Computed values

Calculations on Ga2AlBN4 (P-42m, No. 111) with rev-vdW-DF2 yield a unit-cell volume of 77.60 Å³ and a number of formula units Z of 1.
Calculations on CdAlIO6 (P-31c, No. 163) with r²SCAN yield a unit-cell volume (Z = 2) of 211.0 Å³.
Calculations on β-brass (CuZn) with rVV10 yield a unit-cell volume of 26.41 Å³ and a number of atoms in the cell of 2.
Calculations on Ag4WO5 (I4/m, No. 87) with SG4 yield a unit-cell volume (Z = 2) of 267.3 Å³.
Calculations on Ca5ZnIn4 (P4/mmm, No. 123) with r²SCAN yield a unit-cell volume (Z = 1) of 275.3 Å³ and a volume per atom of 27.53 Å³.
With PBEsol, we obtain for MnAl (P4/mmm, No. 123) a unit-cell volume of 25.49 Å³ and a number of atoms in the cell of 2.
With HSE06, we obtain for Y2WO6 (Pbcn, No. 60) a unit-cell volume of 462.2 Å³ and a number of formula units Z of 4.
Calculations on SrSnHf2O6 (P4/mmm, No. 123) with PBE yield a unit-cell volume (10 atoms) of 141.7 Å³.
Calculations on SrHgO2 (R-3m, No. 166) with r²SCAN yield a unit-cell volume (hexagonal axes) of 244.9 Å³ and a number of atoms in the cell of 12.
With PBE, we obtain for ZrTaGe2 (Pmm2) a unit-cell volume of 73.54 Å³, a number of atoms in the cell of 4 and a volume per atom of 18.38 Å³.
Calculations on Mg2MnGa3 (Cmcm, No. 63) with r²SCAN yield a unit-cell volume of 406.8 Å³ and a number of atoms in the cell of 24.
With SevenNet-0 (machine-learned potential), we obtain for half-Heusler TiNiSn (F-43m, No. 216) a unit-cell volume (Z = 4) of 210.4 Å³ and a volume per atom of 17.53 Å³.
With PBE, we obtain for Ta7Re3Ni6B2 (Amm2, No. 38) a unit-cell volume (Z = 2) of 490.7 Å³.
With PBEsol, we obtain for Cs2SrSn2Se4 (C2/m) a unit-cell volume of 609.9 Å³, a number of atoms in the cell of 18 and a volume per atom of 33.88 Å³.
Calculations on TaMoN (P4/nmm) with PBEsol yield a unit-cell volume of 72.84 Å³ and a number of formula units Z of 2.
With BEEF-vdW, we obtain for Sc3Ni (Immm, No. 71) a unit-cell volume of 160.7 Å³, a number of atoms in the cell of 8 and a volume per atom of 20.09 Å³.
Calculations on HfCo3 (Pm-3m, No. 221) with HSE06 (remark: doubtful: the run may have ended in a false, metastable or unconverged electronic or spin state) yield a unit-cell volume (4 atoms) of 53.91 Å³ and a volume per atom of 13.48 Å³.
With r²SCAN, we obtain for TiNb7 (I4/mmm) a unit-cell volume of 286.3 Å³ and a number of formula units Z of 2.
With HISS, we obtain for Ti2Co3NiAl6 (I4mm) a unit-cell volume of 303.8 Å³, a number of atoms in the cell of 24 and a volume per atom of 12.66 Å³.
Calculations on SiGe7 (P-43m, No. 215) with PBE yield a unit-cell volume of 187.3 Å³, a number of formula units Z of 1 and a volume per atom of 23.41 Å³.
With MACE-MPA-0 (machine-learned potential), we obtain for Nb2WTiSi4 (Pmm2, No. 25) (remark: doubtful: it relaxed to a cell whose proportions differ from the given one's by over 8%) a unit-cell volume (Z = 1) of 123.5 Å³.
With r²SCAN, we obtain for HfTa4Nb5 (P4/mmm) a unit-cell volume of 184.3 Å³ and a number of atoms in the cell of 10.
Calculations on IrRu4Ni3 (P2/m, No. 10) with vdW-DF3-opt2 yield a unit-cell volume (8 atoms) of 101.7 Å³.
With r²SCAN, we obtain for KCoAu3(CN)6 (P312) a unit-cell volume of 311.8 Å³ and a number of formula units Z of 1.
Calculations on PdB (Cmcm, No. 63) with PET-OMAD-S (machine-learned potential) yield a unit-cell volume (Z = 4) of 82.31 Å³.
With HSE06, we obtain for CuSn2 (Fm-3m, No. 225) a unit-cell volume of 269.2 Å³ and a number of atoms in the cell of 12.
Calculations on Pd2In3 (P-3m1, No. 164) with r²SCAN0 yield a unit-cell volume of 98.25 Å³, a number of atoms in the cell of 5 and a volume per atom of 19.65 Å³.
With r²SCAN, we obtain for Cs3NiO3 (C2/m, No. 12) a unit-cell volume (Z = 4) of 644.0 Å³ and a volume per atom of 23.00 Å³.
With r²SCAN, we obtain for LiY2CBi (P4/mmm, No. 123) a unit-cell volume of 106.4 Å³, a number of formula units Z of 1 and a volume per atom of 21.29 Å³.
With PBEsol+U, we obtain for CsCl-type LiAg a unit-cell volume (2 atoms) of 29.79 Å³.
Calculations on WO2Cl2 (Pmc2_1, No. 26) with LDA yield a unit-cell volume of 222.6 Å³ and a number of formula units Z of 2.
With PBEsol, we obtain for Hf6ZnSn2 (P-62m, No. 189) a unit-cell volume (Z = 1) of 186.5 Å³ and a volume per atom of 20.72 Å³.